Simulation summary

r2SCAN+rVV10 predicts that Ca3La2YTe6 (space group C2/m) has a unit-cell volume (Z = 2) of 764.2 Å³.
DFT-PBE gives TiW3Si8 (space group Immm) a unit-cell volume (Z = 2) of 330.5 Å³.
DFT-HSE06 predicts that orthorhombic TaNi$_{2}$ (space group Cmmm) has a unit-cell volume (Z = 4) of 153.9 Å³.
DFT-PBEsol predicts that WIrO4 (space group Cmmm) has a unit-cell volume of 131.9 Å³ and a number of formula units Z of 2.
DFT-r2SCAN predicts that Ti2Mn2BeZn (space group C2/m) has a unit-cell volume of 169.2 Å³ and a number of formula units Z of 2.
WC gives cubic aluminum arsenide a unit-cell volume of 185.5 Å³ and a number of atoms in the cell of 8.
DFT-r2SCAN predicts that LiAuC2 (space group P-6m2) has a unit-cell volume of 64.52 Å³, a number of formula units Z of 1 and a volume per atom of 16.13 Å³.
r2SCAN+D4 gives ZrNBr (space group R-3m) a unit-cell volume (hexagonal axes, 18 atoms) of 341.1 Å³ and a volume per atom of 18.95 Å³.
DFT-PBE predicts that hexagonal NaSb$_{3}$O$_{9}$ (space group P6/mmm) has a unit-cell volume (Z = 1) of 192.1 Å³.
DFT-PBEsol predicts that cubic PtInSi (space group F$\bar{4}$3m) has a unit-cell volume of 227.5 Å³ and a number of formula units Z of 4.
PET-OMat-S (machine-learned potential) predicts that cubic double perovskite lead scandium niobate has a unit-cell volume (Z = 4) of 555.6 Å³.
DFT-HSE06 gives chalcopyrite silver indium selenide (space group I$\bar{4}$2d) a unit-cell volume of 451.8 Å³, a number of atoms in the cell of 16 and a volume per atom of 28.24 Å³.
AM05 predicts that Y2TiMoO8 (space group I-4) has a unit-cell volume (Z = 2) of 287.8 Å³.
DFT-r2SCAN gives monoclinic Ba$_{2}$YAg$_{5}$S$_{6}$ (space group C2/m) a unit-cell volume (Z = 2) of 651.8 Å³.
DFT-r2SCAN predicts that triclinic Li$_{5}$Cu$_{3}$O$_{6}$ (space group P1) has a unit-cell volume of 144.1 Å³ and a number of atoms in the cell of 14.
CHGNet 0.3.0 (machine-learned potential) predicts that FeAl (space group Pm-3m) has a unit-cell volume (2 atoms) of 23.65 Å³.
DFT-HSE06 predicts that rhombohedral AlSiTe (space group R$\bar{3}$m) has a unit-cell volume (hexagonal axes) of 517.7 Å³, a number of atoms in the cell of 18 and a volume per atom of 28.76 Å³.
DFT-r2SCAN predicts that rhombohedral Zr$_{6}$Pb$_{4}$C$_{3}$ (space group R$\bar{3}$m) has a unit-cell volume (hexagonal axes, Z = 3) of 768.3 Å³.
optB88-vdW predicts that monoclinic AgAl$_{2}$O$_{3}$I (space group Cm) has a unit-cell volume of 227.5 Å³ and a number of formula units Z of 2.
DFT-PBEsol gives CuAu-I Ga$_{0.5}$Al$_{0.5}$As a unit-cell volume of 91.33 Å³, a number of atoms in the cell of 4 and a volume per atom of 22.83 Å³.
SCAN+rVV10 predicts that OsTlOCl4 (space group C2/m) has a unit-cell volume (Z = 2) of 301.4 Å³.
DFT-PBE predicts that tetragonal LiCo$_{2}$Pb$_{6}$ (space group P4/mbm) has a unit-cell volume (Z = 2) of 425.0 Å³ and a volume per atom of 23.61 Å³.
DFT-r2SCAN predicts that monoclinic silver(II) oxide (space group C2/m) has a unit-cell volume of 106.6 Å³ and a number of formula units Z of 4.
DFT-HSE06 gives hexagonal CaLa$_{2}$Ag$_{6}$ (space group P6/mmm) a unit-cell volume (Z = 1) of 225.7 Å³.
r2SCAN+rVV10 gives monoclinic Bi$_{2}$ZnFeTe$_{5}$ (space group Pm) a unit-cell volume of 2274 Å³, a number of formula units Z of 8 and a volume per atom of 31.59 Å³.
PET-OMat-S (machine-learned potential) gives tetragonal PtIr$_{2}$CuAl$_{4}$ (space group P4mm) a unit-cell volume of 110.9 Å³, a number of formula units Z of 1 and a volume per atom of 13.86 Å³.
DFT-r2SCAN predicts that La2ScIn2 (space group P4/mbm) has a unit-cell volume (Z = 2) of 312.4 Å³.
DFT-r2SCAN predicts that Sr2ZnCdO2Te2 (space group Cm) has a unit-cell volume of 400.2 Å³, a number of formula units Z of 2 and a volume per atom of 25.01 Å³.
DFT-PBEsol predicts that orthorhombic BaGa$_{3}$In (space group Fmm2) has a unit-cell volume of 474.9 Å³ and a number of atoms in the cell of 20.
BLYP gives CsSc(SeO3)2 (space group Pnma) (remark: it relaxed far from the starting structure) a unit-cell volume of 778.0 Å³ and a number of atoms in the cell of 40.
PET-MAD-S 1.6 (machine-learned potential) predicts that cubic WRuGe$_{2}$ (space group Fm$\bar{3}$m) has a unit-cell volume (Z = 4) of 229.5 Å³.
DFT-PBE predicts that AgHF2 (space group R-3m) has a unit-cell volume (hexagonal axes) of 179.7 Å³ and a number of formula units Z of 3.